- YScO3/Ba0.5Sr0.5Sn0.25Ti0.75O3 heterojunction, pseudomorphic on Ba0.5Sr0.5Sn0.25Ti0.75O3(001): a dielectric-dependent hybrid with spin–orbit coupling (remark: this method failed a lab check: barrier for electrons) Ec(second layer) - Ec(first layer) -2.915 eV
- In0.5625Ga0.4375As/In0.125Al0.875As0.625Sb0.375 on In0.625Ga0.375As(001): HSE06 with spin–orbit coupling Ec(second layer) - Ec(first layer) 0.958 eV, Ev(first layer) - Ev(second layer) 0.0565 eV, calculated energy gap of the first layer 0.549 eV, calculated energy gap of the second layer 1.56 eV
- LaScO3/LaSc0.75Lu0.25O3 on LaScO3(001): a dielectric-dependent hybrid with spin–orbit coupling (remark: this method failed a lab check: barrier for electrons) Ec(second layer) - Ec(first layer) 0.143 eV
- In0.0625Al0.125Ga0.8125N/In0.125Al0.5625Ga0.3125N heterojunction, pseudomorphic on GaN(0001): HSE06 with spin–orbit coupling Ec(second layer) - Ec(first layer) 0.299 eV, calculated energy gap of the first layer 3.163 eV, calculated energy gap of the second layer 3.778 eV
- AlAs0.375Sb0.625/InAs0.6875P0.3125 heterojunction, pseudomorphic on InP(001): HSE06 with spin–orbit coupling Ec(second layer) - Ec(first layer) -0.935 eV, Ev(first layer) - Ev(second layer) 0.152 eV, calculated energy gap of the first layer 1.41 eV, calculated energy gap of the second layer 0.631 eV